Calculated properties

r2SCAN predicts that GaSi3N5 in P-6 has a total spin moment of 0.00 μB/formula unit.

r2SCAN gives LaZr2N3 in P-3m1 a net moment of 0.00 μB/formula unit.

r2SCAN predicts that Ga2MgAs2 in R-3m has a total magnetic moment of 0.00 μB per formula unit.

optB86b-vdW gives SbTeI in Pnma a total magnetic moment of 0.00 μB/formula unit.